r2SCAN gives BInNP (R3m, #160) a volume of the unit cell (hexagonal axes, 12 atoms) of 167.0 Å³. r2SCAN+U gives O12Sr3V5 (Ia-3d, #230) a unit cell volume (160 atoms) of 2061 Å³ and a volume per atom of 12.88 Å³. r2SCAN gives AgCuIn2Se4 (I-42m) a unit cell volume (16 atoms) of 419.3 Å³ and a volume per atom of 26.21 Å³. HSE06 predicts that AgAlSe4Ti (I-4, #82) has a unit-cell volume (14 atoms) of 373.7 Å³ and a volume per atom of 26.69 Å³. r2SCAN predicts that FeMn2Sn (F-43m, #216) has a unit cell volume (Z = 4) of 238.6 Å³. PBEsol predicts that Li3NbSeTe3 (R3m, #160) has a unit cell volume (hexagonal axes, Z = 3) of 793.1 Å³ and a volume per atom of 33.05 Å³. r2SCAN predicts that L12-ordered CrPt3 has a unit cell volume (Z = 1) of 59.15 Å³ and a volume per atom of 14.79 Å³. PBEsol gives CdHgTe2 (R3m, #160) a unit-cell volume (hexagonal axes) of 412.9 Å³ and a number of formula units Z of 3.